Simulation summary

Within r²SCAN+rVV10, La5Sb2AsN (space group P4/mmm, no. 123) is found to have a Re(ε) at 633 nm of 8.7 and an imaginary relative permittivity (2nk) at 633 nm of 6.4.